DFT results

Pt3Co4Rh (C2/m, #12) by MACE-MPA-0 (machine-learned potential) -> conventional cell volume (Z = 2) 215.2 Å³
Fe3RuP4 (C2) by DFT-r2SCAN -> cell volume 191.3 Å³, number of atoms in the cell 16, volume per atom 11.96 Å³
InNi2Y2 (Cmmm, #65) by r2SCAN+rVV10 -> conventional cell volume 200.7 Å³, number of formula units Z 2
BiYNa2Se4 (P2/m, #10) by r2SCAN+SOC -> unit cell volume 210.8 Å³, number of formula units Z 1, volume per atom 26.35 Å³
1T-ZrS2 (P-3m1, #164) by DFT-PBEsol -> volume of the unit cell (3 atoms) 67.08 Å³, volume per atom 22.36 Å³
HgKBO3 (P21/m, #11) by DFT-r2SCAN -> unit cell volume 185.0 Å³, number of formula units Z 2
HfVSn (I4/mmm) by DFT-PBEsol -> cell volume (Z = 4) 224.6 Å³, volume per atom 18.71 Å³
inverse Heusler GaCoFe2 by DFT-r2SCAN -> unit cell volume 188.0 Å³, number of atoms in the cell 16, volume per atom 11.75 Å³
beta-tin Ge (I41/amd, #141) by DFT-r2SCAN -> conventional cell volume (4 atoms) 74.64 Å³
Hf2N (P42/mnm, #136) by DFT-r2SCAN -> cell volume V (6 atoms) 92.16 Å³
GaAlSb2 (P-4m2) by PET-OMAD-S+D3(BJ) (machine-learned potential) -> unit-cell volume 222.8 Å³, number of atoms in the cell 8, volume per atom 27.85 Å³
RhV2 (Fd-3m, #227) by DFT-PBEsol -> conventional cell volume 310.4 Å³, number of formula units Z 8
Cr2Ag6O8BrCl (P4mm, #99) by PBEsol+U -> volume of the conventional unit cell 285.1 Å³, number of formula units Z 1, volume per atom 15.84 Å³
CoIrCaSi2 (C2, #5) by DFT-PBEsol -> volume of the conventional unit cell (Z = 6) 466.9 Å³, volume per atom 15.56 Å³
PtGe4 (P3121) by SevenNet-0 (machine-learned potential) -> cell volume V (Z = 3) 278.7 Å³
PdPt2Fe2Mn (P4/mmm, #123) by DFT-PBEsol -> volume of the unit cell 82.18 Å³, number of formula units Z 1
MnRbSbTe3 (P21/m, #11) by r2SCAN+rVV10 -> unit cell volume 435.5 Å³, number of formula units Z 2
WCrO6 (P4mm) by revTPSS -> unit cell volume 108.3 Å³, number of atoms in the cell 8, volume per atom 13.54 Å³
rutile MnF2 (P42/mnm, #136) by DFT-PBE (remark: doubtful: it relaxed to a cell whose proportions differ from the given one's by over 8%) -> cell volume V 81.77 Å³, number of atoms in the cell 6, volume per atom 13.63 Å³
α-AuTi by DFT-r2SCAN -> unit-cell volume 67.47 Å³, number of formula units Z 2
cubic quadruple perovskite Mn7SrO12 by DFT-r2SCAN -> unit cell volume 404.4 Å³, number of formula units Z 2
Tl2Ag2HfTe4 (C2/m) by DFT-HSE06 -> unit cell volume 541.6 Å³, number of formula units Z 2, volume per atom 30.09 Å³
Ni4HCl (P2/m, #10) by DFT-PBE -> unit-cell volume (6 atoms) 74.00 Å³, volume per atom 12.33 Å³
PtBe15Se16 (C2/m, #12) by r2SCANh -> unit cell volume (64 atoms) 1110 Å³